Task: estimate the r²SCAN with HSE06 band edges result for lanthanum-site magnesium (Mg(La)) in SrLaInO4 (#29).
Answer: zero-phonon line (ZPL) for electron capture at q = 0 3.27 eV, dFC (electron capture, initial charge state 0) 1.29 eV, mean energy of the phonons coupled to electron capture by a center of charge 0 47 meV, Huang–Rhys factor S (lower bound, electron capture, q = 0) 27.6, classical electron capture barrier ΔEb (initial charge 0) 0.76 eV and vertical emission energy for radiative electron capture by the 0 state 1.98 eV

Task: estimate the r²SCAN with HSE06 band edges result for the scandium self-interstitial (Sc(i)) in SrSc2F8 (#12).
Answer: zero-phonon line for hole capture in charge state +2 5.99 eV, Franck–Condon relaxation energy on hole trapping by the +2 charge state 2.01 eV, average phonon energy ⟨ħω⟩ for hole trapping at a defect of charge +2 50 meV, lower bound on the Huang–Rhys factor S for hole capture in charge state +2 40.6 and PL peak position for radiative hole capture by the +2 charge state 3.98 eV

Task: estimate the r²SCAN with HSE06 band edges result for an aluminum vacancy (V(Al)) in CaAlTaO5 (#15).
Answer: zero-phonon line (ZPL) for electron capture at q = -2 3.58 eV, dFC (electron capture, initial charge state -2) 1.62 eV, mean energy of the phonons coupled to electron capture by a center of charge -2 57 meV, Huang–Rhys factor S (lower bound, electron capture, q = -2) 28.6, classical electron capture barrier ΔEb (initial charge -2) 0.59 eV and vertical emission energy for radiative electron capture by the -2 state 1.96 eV

Q: What does r²SCAN+rVV10 with HSE06 band edges give for tellurium-site nitrogen (N(Te)) in Cs2Te2 (#55)?
A: The zero-phonon line for hole capture in charge state -1 is 1.22 eV, the Franck–Condon relaxation energy on hole trapping by the -1 charge state is 0.37 eV, the average phonon energy ⟨ħω⟩ for hole trapping at a defect of charge -1 is 26 meV, the classical barrier height Eb for nonradiative h⁺ capture at q = -1 is 0.48 eV, the PL peak position for radiative hole capture by the -1 charge state is 0.85 eV and the spectral width of the emission at T = 300 K (h⁺ capture, initial q = -1) is 0.34 eV.

Q: What does r²SCAN with HSE06 band edges give for zinc on the sulfur site (Zn(S)) in Zn3BeS4 (#121)?
A: The zero-phonon line for hole capture in charge state 0 is 2.15 eV, the Franck–Condon relaxation energy on hole trapping by the 0 charge state is 0.80 eV, the average phonon energy ⟨ħω⟩ for hole trapping at a defect of charge 0 is 27 meV, the classical barrier height Eb for nonradiative h⁺ capture at q = 0 is 0.57 eV, the PL peak position for radiative hole capture by the 0 charge state is 1.35 eV and the spectral width of the emission at T = 300 K (h⁺ capture, initial q = 0) is 0.50 eV.

Q: What does r²SCAN with HSE06 band edges give for beryllium on the germanium site (Be(Ge)) in chalcopyrite BeGeN2?
A: The zero-phonon line (ZPL) for electron capture at q = -1 is 2.81 eV, the dFC (electron capture, initial charge state -1) is 1.01 eV, the mean energy of the phonons coupled to electron capture by a center of charge -1 is 71 meV, the Huang–Rhys factor S (lower bound, electron capture, q = -1) is 14.1, the classical electron capture barrier ΔEb (initial charge -1) is 0.81 eV and the vertical emission energy for radiative electron capture by the -1 state is 1.80 eV.

Task: estimate the r²SCAN with HSE06 band edges result for oxygen-site nitrogen (N(O)) in RbYO2 (#166).
Answer: zero-phonon line (ZPL) for electron capture at q = 0 2.68 eV, dFC (electron capture, initial charge state 0) 1.02 eV, mean energy of the phonons coupled to electron capture by a center of charge 0 44 meV, Huang–Rhys factor S (lower bound, electron capture, q = 0) 23.1, classical electron capture barrier ΔEb (initial charge 0) 0.67 eV and vertical emission energy for radiative electron capture by the 0 state 1.66 eV

Q: What does r²SCAN with HSE06 band edges give for Eu on Cd's site in CdGaPS (R3m)?
A: The zero-phonon line (ZPL) for electron capture at q = +1 is 1.58 eV, the dFC (electron capture, initial charge state +1) is 0.10 eV, the vertical emission energy for radiative electron capture by the +1 state is 1.48 eV and the photoluminescence linewidth at 300 K for recombination of a conduction-band electron with the defect in charge state +1 is 0.17 eV.

Task: estimate the r²SCAN with HSE06 band edges result for N on O's site in LaVO4 (P21/c) (site 4e at 0.34 0.61 0.02) (remark: further charges may be stable).
Answer: zero-phonon line (ZPL) for electron capture at q = 0 3.16 eV, dFC (electron capture, initial charge state 0) 1.13 eV, mean energy of the phonons coupled to electron capture by a center of charge 0 66 meV, Huang–Rhys factor S (lower bound, electron capture, q = 0) 17.1, classical electron capture barrier ΔEb (initial charge 0) 0.91 eV and vertical emission energy for radiative electron capture by the 0 state 2.03 eV

Q: What does r²SCAN with HSE06 band edges give for neodymium on the molybdenum site (Nd(Mo)) in RbNdMo2O8 (#60)?
A: The zero-phonon line for hole capture in charge state -1 is 3.06 eV, the Franck–Condon relaxation energy on hole trapping by the -1 charge state is 1.44 eV, the average phonon energy ⟨ħω⟩ for hole trapping at a defect of charge -1 is 68 meV, the lower bound on the Huang–Rhys factor S for hole capture in charge state -1 is 21.2, the classical barrier height Eb for nonradiative h⁺ capture at q = -1 is 0.46 eV and the PL peak position for radiative hole capture by the -1 charge state is 1.63 eV.

Q: What does r²SCAN+rVV10 with HSE06 band edges give for gallium-site silicon (Si(Ga)) in ordered CuGaTe1.5S0.5 (#5)?
A: The zero-phonon line for hole capture in charge state 0 is 1.26 eV, the Franck–Condon relaxation energy on hole trapping by the 0 charge state is 0.33 eV, the average phonon energy ⟨ħω⟩ for hole trapping at a defect of charge 0 is 22 meV, the lower bound on the Huang–Rhys factor S for hole capture in charge state 0 is 15.2, the classical barrier height Eb for nonradiative h⁺ capture at q = 0 is 0.65 eV and the PL peak position for radiative hole capture by the 0 charge state is 0.93 eV.

Q: What does r²SCAN with HSE06 band edges give for a sulfur vacancy (V(S)) in AgMg2InS4 (#121) (remark: further charges may be stable)?
A: The zero-phonon line (ZPL) for electron capture at q = +2 is 1.54 eV, the dFC (electron capture, initial charge state +2) is 1.30 eV, the mean energy of the phonons coupled to electron capture by a center of charge +2 is 11 meV, the Huang–Rhys factor S (lower bound, electron capture, q = +2) is 114.0 and the classical electron capture barrier ΔEb (initial charge +2) is 0.01 eV.

Q: What does r²SCAN with HSE06 band edges give for a fluorine vacancy (V(F)) in Ba3NF3 (#11) (2e (0.65, 0.25, 0.61)) (remark: further charges may be stable)?
A: The zero-phonon line for hole capture in charge state 0 is 1.32 eV, the Franck–Condon relaxation energy on hole trapping by the 0 charge state is 0.59 eV, the average phonon energy ⟨ħω⟩ for hole trapping at a defect of charge 0 is 29 meV, the lower bound on the Huang–Rhys factor S for hole capture in charge state 0 is 20.0, the classical barrier height Eb for nonradiative h⁺ capture at q = 0 is 0.23 eV and the PL peak position for radiative hole capture by the 0 charge state is 0.73 eV.

Task: estimate the r²SCAN with HSE06 band edges result for interstitial Ca in CaSe2O5 (Pbca) (remark: further charges may be stable).
Answer: zero-phonon line for hole capture in charge state 0 2.58 eV, Franck–Condon relaxation energy on hole trapping by the 0 charge state 1.61 eV, average phonon energy ⟨ħω⟩ for hole trapping at a defect of charge 0 34 meV, classical barrier height Eb for nonradiative h⁺ capture at q = 0 0.15 eV, PL peak position for radiative hole capture by the 0 charge state 0.98 eV and spectral width of the emission at T = 300 K (h⁺ capture, initial q = 0) 0.72 eV

Task: estimate the r²SCAN with HSE06 band edges result for lutetium on the niobium site (Lu(Nb)) in fergusonite LuNbO4 (remark: further charges may be stable).
Answer: zero-phonon line (ZPL) for electron capture at q = -1 3.82 eV, dFC (electron capture, initial charge state -1) 1.10 eV, mean energy of the phonons coupled to electron capture by a center of charge -1 46 meV, Huang–Rhys factor S (lower bound, electron capture, q = -1) 24.0, classical electron capture barrier ΔEb (initial charge -1) 1.68 eV and vertical emission energy for radiative electron capture by the -1 state 2.72 eV

Q: What does r²SCAN with HSE06 band edges give for silicon-site niobium (Nb(Si)) in ordered ZnSiAs1.5P0.5 (#5)?
A: The zero-phonon line for hole capture in charge state -1 is 1.25 eV, the Franck–Condon relaxation energy on hole trapping by the -1 charge state is 0.09 eV, the PL peak position for radiative hole capture by the -1 charge state is 1.16 eV and the spectral width of the emission at T = 300 K (h⁺ capture, initial q = -1) is 0.16 eV.

Task: estimate the r²SCAN with HSE06 band edges result for Sn on Na's site in NaSn2(PO4)3 (R-3c) (remark: further charges may be stable).
Answer: zero-phonon line (ZPL) for electron capture at q = +2 4.63 eV, dFC (electron capture, initial charge state +2) 1.26 eV, mean energy of the phonons coupled to electron capture by a center of charge +2 72 meV, Huang–Rhys factor S (lower bound, electron capture, q = +2) 17.6, classical electron capture barrier ΔEb (initial charge +2) 2.24 eV and vertical emission energy for radiative electron capture by the +2 state 3.37 eV

Task: estimate the r²SCAN with HSE06 band edges result for interstitial Be in MgBeSe2 (I-42d).
Answer: zero-phonon line for hole capture in charge state 0 2.33 eV, Franck–Condon relaxation energy on hole trapping by the 0 charge state 1.16 eV, average phonon energy ⟨ħω⟩ for hole trapping at a defect of charge 0 40 meV, lower bound on the Huang–Rhys factor S for hole capture in charge state 0 28.8, classical barrier height Eb for nonradiative h⁺ capture at q = 0 0.30 eV and PL peak position for radiative hole capture by the 0 charge state 1.17 eV

Q: What does r²SCAN with HSE06 band edges give for germanium-site nickel (Ni(Ge)) in Sr3GeO5 (#130) (remark: further charges may be stable)?
A: The zero-phonon line for hole capture in charge state -2 is 3.02 eV, the Franck–Condon relaxation energy on hole trapping by the -2 charge state is 1.10 eV, the average phonon energy ⟨ħω⟩ for hole trapping at a defect of charge -2 is 55 meV, the lower bound on the Huang–Rhys factor S for hole capture in charge state -2 is 20.1, the classical barrier height Eb for nonradiative h⁺ capture at q = -2 is 0.83 eV and the PL peak position for radiative hole capture by the -2 charge state is 1.91 eV.

Task: estimate the r²SCAN with HSE06 band edges result for silicon-site aluminum (Al(Si)) in SrSi7N10 (#7) (at (0.1, 0.38, 0.36), Wyckoff 2a) (remark: further charges may be stable).
Answer: zero-phonon line (ZPL) for electron capture at q = 0 4.03 eV, dFC (electron capture, initial charge state 0) 1.02 eV, mean energy of the phonons coupled to electron capture by a center of charge 0 72 meV, classical electron capture barrier ΔEb (initial charge 0) 2.21 eV, vertical emission energy for radiative electron capture by the 0 state 3.01 eV and photoluminescence linewidth at 300 K for recombination of a conduction-band electron with the defect in charge state 0 0.68 eV

Task: estimate the r²SCAN with HSE06 band edges result for oxygen-site chlorine (Cl(O)) in alpha-AlAsO4 (crystallographic site 6c, frac. coords. [0.12, 0.71, 0.79]).
Answer: zero-phonon line for hole capture in charge state -1 4.03 eV, Franck–Condon relaxation energy on hole trapping by the -1 charge state 1.11 eV, average phonon energy ⟨ħω⟩ for hole trapping at a defect of charge -1 64 meV, classical barrier height Eb for nonradiative h⁺ capture at q = -1 1.93 eV, PL peak position for radiative hole capture by the -1 charge state 2.92 eV and spectral width of the emission at T = 300 K (h⁺ capture, initial q = -1) 0.68 eV

Task: estimate the r²SCAN+rVV10 with HSE06 band edges result for interstitial N in zinc-blende InP (F-43m).
Answer: zero-phonon line (ZPL) for electron capture at q = +1 0.78 eV and dFC (electron capture, initial charge state +1) 0.48 eV

Task: estimate the r²SCAN with HSE06 band edges result for a beryllium vacancy (V(Be)) in ordered BeSe0.5S0.5 (#122) (remark: further charges may be stable).
Answer: zero-phonon line (ZPL) for electron capture at q = -1 1.92 eV, dFC (electron capture, initial charge state -1) 0.32 eV, mean energy of the phonons coupled to electron capture by a center of charge -1 59 meV, Huang–Rhys factor S (lower bound, electron capture, q = -1) 5.4, classical electron capture barrier ΔEb (initial charge -1) 2.01 eV and vertical emission energy for radiative electron capture by the -1 state 1.60 eV

Q: What does r²SCAN with HSE06 band edges give for an arsenic vacancy (V(As)) in Na3Cd2AsO6 (#12)?
A: The zero-phonon line (ZPL) for electron capture at q = 0 is 1.49 eV, the dFC (electron capture, initial charge state 0) is 0.63 eV, the mean energy of the phonons coupled to electron capture by a center of charge 0 is 44 meV, the Huang–Rhys factor S (lower bound, electron capture, q = 0) is 14.3, the classical electron capture barrier ΔEb (initial charge 0) is 0.30 eV and the vertical emission energy for radiative electron capture by the 0 state is 0.86 eV.